Calculated properties

Crystal; Symmetry; Functional; Remark; ΔEf [eV atom⁻¹]
Mg3MoN4; I-42m; DFT-r2SCAN; -; -0.96
PdCoIn2; Fm-3m; DFT-PBEsol; -; -0.16
RbNaAgBi; #11; r2SCAN+rVV10; -; -0.36
Li3LuZr3Ni4In3Bi; #8; DFT-HSE06; -; -0.49
Ge3Sb2Se2Te4; #160; rVV10; -; -0.12
LaHfTaW2MoS10; #11; r2SCAN+rVV10; -; -1.33
BaYSe2F; #123; r2SCAN+D3(BJ); -; -2.89
AgIn3As2Se2; P-4m2; r2SCAN+SOC; -; -0.46
HgBe3Te4; I-42m; r2SCAN+rVV10; -; -0.35
SrRu4P12; Im-3; DFT-r2SCAN; -; -0.69
CoNi2In; P4/mmm; MS-B86bl; -; 0.01
Pd6GaSb2; #189; DFT-r2SCAN; -; -0.54
C6H18B3Cl6N3Ge3; #161; r2SCAN+D3(BJ); -; -0.55
Nb4ZnC2S; #187; SevenNet-0 (machine-learned potential); -; -0.61
La2SiO5; P21/c; DFT-PBEsol; -; -3.39
W2MoS5Te; #8; LAK; doubtful: it includes the strain energy of another functional's geometry; -0.74
Y3Sn3Ge; #63; DFT-PBEsol; -; -0.76
VCrAl; #156; DFT-r2SCAN; -; -0.17
Ti4Rh5Pt4; #87; DFT-r2SCAN; -; -0.84
NaCuC2; P4/mmm; DFT (LDA); -; 0.50
Sb(SeH)Se; #62; r2SCAN+rVV10; -; -0.20
Zr2AuZn; #123; DFT-HSE06; doubtful: it includes the strain energy of another functional's geometry; -0.35
CsBa2Mn2F11; #139; r2SCAN+U; -; -3.41
BaLaCrTiO6; #51; r2SCAN+U; -; -3.28